Simulation summary

Q: What does DD-RSH-CAM give for a titanium-on-indium substitution (Ti_In) in indium gallium zinc oxide (R3m) (remark: further charges may be stable)?
A: The emission bandwidth at 300 K for hole capture by a center of charge 0 is 0.74 eV.

Task: estimate the r2SCAN with HSE06 band edges result for Zr on Sc's site in AgScSe2 (P-3m1).
Answer: emission bandwidth at 300 K for hole capture by a center of charge 0 0.24 eV

Q: What does r2SCAN with HSE06 band edges give for P on Al's site in InAlP2 (P-4m2)?
A: The emission bandwidth at 300 K for hole capture by a center of charge 0 is 0.30 eV.

Task: estimate the r2SCAN with HSE06 band edges result for a silicon-on-oxygen substitution (Si_O) in polar orthorhombic zirconium dioxide (site 4a at 0.13 0.43 0.36) (remark: further charges may be stable).
Answer: emission bandwidth at 300 K for hole capture by a center of charge +2 0.65 eV

Task: estimate the r2SCAN with HSE06 band edges result for a nitrogen-on-oxygen substitution (N_O) in SrAs₂O₆ (P3̄1m).
Answer: emission bandwidth at 300 K for hole capture by a center of charge -1 0.72 eV

Task: estimate the r2SCAN with HSE06 band edges result for a nitrogen-on-oxygen substitution (N_O) in CaTe₂O₅ (P2₁/c) (site 4e at 0.2 0.52 0.85).
Answer: 300 K emission peak width (FWHM) for capture of a CBM electron by the 0 charge state 0.68 eV

Task: estimate the r2SCAN with HSE06 band edges result for a nitrogen-on-oxygen substitution (N_O) in beta-dipotassium carbonate (site 8f at 0.17 0.4 0.69).
Answer: emission bandwidth at 300 K for hole capture by a center of charge -1 0.82 eV

Q: What does r2SCAN with HSE06 band edges give for a silicon-on-boron substitution (Si_B) in ZnTi(BO₃)₂ (P2₁/c) (remark: further charges may be stable)?
A: The emission bandwidth at 300 K for hole capture by a center of charge 0 is 0.69 eV.

Q: What does r2SCAN with HSE06 band edges give for a thulium substitutional on potassium in wadeite (K2O9Si3Zr) (remark: further charges may be stable)?
A: The emission bandwidth at 300 K for hole capture by a center of charge +1 is 0.69 eV.

Q: What does r2SCAN with HSE06 band edges give for a zinc-on-tellurium antisite (Zn_Te) in zincospiroffite (Zn₂Te₃O₈) (site 4e at 0 0.87 0.25) (remark: further charges may be stable)?
A: The 300 K emission peak width (FWHM) for capture of a CBM electron by the -1 charge state is 0.64 eV.

Q: What does r2SCAN with HSE06 band edges give for an oxygen-site vacancy (v_O) in LaV₃O₉ (P2₁/m) (site 2e at 0.07 0.25 0.35) (remark: further charges may be stable)?
A: The emission bandwidth at 300 K for hole capture by a center of charge +1 is 0.67 eV.

Task: estimate the r2SCAN with HSE06 band edges result for a fluorine-on-oxygen substitution (F_O) in silver selenite (P2₁/c) (site 4e at 0.31 0.22 0.81).
Answer: emission bandwidth at 300 K for hole capture by a center of charge 0 0.61 eV

Q: What does HSE06 give for O on Sb's site in Al8SbAs7 (F-43m)?
A: The emission bandwidth at 300 K for hole capture by a center of charge 0 is 0.39 eV.

Q: What does r2SCAN with HSE06 band edges give for a nitrogen-on-oxygen substitution (N_O) in strontium gallate (P2₁) (site 2a at 0.43 0.17 0.26)?
A: The emission bandwidth at 300 K for hole capture by a center of charge -1 is 0.60 eV.

Q: What does r2SCAN with HSE06 band edges give for a nitrogen-on-oxygen substitution (N_O) in high-pressure clinoenstatite (magnesium metasilicate) (C2/c) (site 8f at 0.15 0.44 0.58) (remark: further charges may be stable)?
A: The 300 K emission peak width (FWHM) for capture of a CBM electron by the 0 charge state is 0.85 eV.

Task: estimate the r2SCAN with HSE06 band edges result for interstitial Al in PKU-5 (Al4B6O15) (remark: further charges may be stable).
Answer: 300 K emission peak width (FWHM) for capture of a CBM electron by the +3 charge state 0.90 eV